Al2 Ca1 Sb2 [R-3m] was studied in r²SCAN+rVV10, where its cell volume V (hexagonal axes) equals 422.6 Å³ and its number of formula units Z equals 3.
Within PET-OMat-S (machine-learned potential), MnZn4 [Im-3m] (remark: not the ground state) is found to have a volume of the conventional unit cell (Z = 2) of 191.3 Å³ and a volume per atom of 19.13 Å³.
Within HSE06+D3, cadmium silicon diphosphide (CdSiP2) [I-42d] is found to have a unit cell volume of 327.4 Å³, a number of formula units Z of 4 and a volume per atom of 20.46 Å³.
Within LDA, Ba2 Bi2 Se5 [P-3m1] is found to have a volume of the unit cell (9 atoms) of 273.2 Å³.
HfTiV2Se2Te6 [P1] was studied in r²SCAN+D3(BJ), where its unit-cell volume (12 atoms) equals 313.9 Å³ and its volume per atom equals 26.16 Å³.
CaVGe3 [P63/mmc] was studied in r2SCAN, where its cell volume V equals 186.6 Å³ and its number of atoms in the cell equals 10.
Br6 Cs1 I3 Rb2 [C2/m] was studied in PET-OMat-S (machine-learned potential), where its volume of the conventional unit cell (24 atoms) equals 1013 Å³.
Within MACE-MPA-0 (machine-learned potential), Y4HfZrAs5P [Cm] is found to have a unit cell volume (24 atoms) of 541.7 Å³.
Cd1 Zn2 [P6/mmm] was studied in PET-OMAD-S (machine-learned potential), where its conventional cell volume (3 atoms) equals 50.46 Å³ and its volume per atom equals 16.82 Å³.
Within r²SCAN+rVV10, MgVO3 [R-3] is found to have a volume of the unit cell (hexagonal axes, Z = 6) of 297.0 Å³ and a volume per atom of 9.900 Å³.
In14 Mg4 Sb17 [Imm2] was studied in r²SCAN+rVV10, where its unit-cell volume (Z = 2) equals 2372 Å³ and its volume per atom equals 33.89 Å³.
Within r2SCAN, Ca2Pt4ZnSi3 [P-4m2] is found to have a volume of the unit cell (Z = 1) of 176.5 Å³.
Within r2SCAN, As4 In1 P10 Tl1 [Pnma] is found to have a unit cell volume of 1528 Å³ and a number of formula units Z of 4.
Within HSE06, Ag1 Be1 Ge1 Na1 O4 [Pc] is found to have a volume of the unit cell (16 atoms) of 188.0 Å³.
Within PET-MAD-S 1.6 (machine-learned potential), tetragonal molybdenum monoboride is found to have a volume of the unit cell of 164.9 Å³, a number of formula units Z of 8 and a volume per atom of 10.31 Å³.
Within r²SCAN+U+rVV10, O2 Sn1 V1 [P-1] is found to have a unit cell volume (Z = 16) of 987.5 Å³ and a volume per atom of 15.43 Å³.
Ga1 Nb1 Te2 [P-3m1] was studied in PBE, where its unit-cell volume (4 atoms) equals 100.8 Å³.
CaY3Zr2N6 [C2/m] was studied in PET-OMAD-S (machine-learned potential), where its unit cell volume equals 319.0 Å³ and its number of atoms in the cell equals 24.
B3 Ga1 P2 Sb2 [Cmm2] was studied in r2SCAN, where its volume of the unit cell equals 269.9 Å³, its number of formula units Z equals 2 and its volume per atom equals 16.87 Å³.
Co1 Cr2 Ga1 [P3m1] was studied in r2SCAN, where its volume of the conventional unit cell (Z = 3) equals 151.4 Å³.
Within r2SCAN, B1 Si1 Ti4 [P4/mcc] is found to have a unit cell volume (12 atoms) of 168.5 Å³ and a volume per atom of 14.04 Å³.
Within MACE-MPA-0 (machine-learned potential), Ba2 Ir1 La1 O6 [R-3] is found to have a unit cell volume (hexagonal axes, Z = 3) of 485.9 Å³.
K2 Te2 Zn1 [Ibam] was studied in r2SCAN, where its cell volume equals 714.0 Å³ and its number of formula units Z equals 4.
Within r²SCAN+rVV10, K3 Sc1 Te3 [C2/m] is found to have a unit cell volume of 1146 Å³ and a number of atoms in the cell of 28.
Within PBEsol, Al2 Mg1 Pd2 [P-1] is found to have a volume of the unit cell of 79.61 Å³, a number of atoms in the cell of 5 and a volume per atom of 15.92 Å³.
In4S3Cl3 [P-31m] was studied in r²SCAN+rVV10, where its conventional cell volume equals 535.0 Å³, its number of atoms in the cell equals 20 and its volume per atom equals 26.75 Å³.
Within r2SCAN, Bi2 Li2 O9 Ta2 [Pbam] is found to have a cell volume V of 413.1 Å³ and a number of formula units Z of 2.
Within PBEsol, InGa4AlAs3N3 [P1] is found to have a unit cell volume of 200.8 Å³ and a number of atoms in the cell of 12.
manganese(II) orthosilicate (Mn2SiO4) [R-3] was studied in r²SCAN+U, where its cell volume (hexagonal axes) equals 1714 Å³ and its number of formula units Z equals 18.
As3 Li1 Si2 [Imm2] was studied in HSE06, where its cell volume (Z = 2) equals 257.2 Å³.
Within r2SCAN, B2Sc3N5 [R3m] is found to have a cell volume (hexagonal axes) of 331.7 Å³ and a number of atoms in the cell of 30.
Within r2SCAN, Fe1 Ga5 Sc3 [Amm2] is found to have a conventional cell volume of 310.0 Å³, a number of formula units Z of 2 and a volume per atom of 17.22 Å³.